First-principles data

formula & symmetry & method & result \\
\hline
tetragonal LuCrO4 & I41/amd & r2SCANh & cell volume V 301.2 Å³; number of formula units Z 4 \\
hexagonal BeCrN2 & P63mc & r²SCAN & cell volume V 60.56 Å³; number of formula units Z 2 \\
fcc Mg & - & GGA-PBE & cell volume V 92.18 Å³; number of atoms in the cell 4 \\
K3CoCl5 & P4/mmm & r2SCAN+rVV10 & cell volume V 213.8 Å³; number of formula units Z 1 \\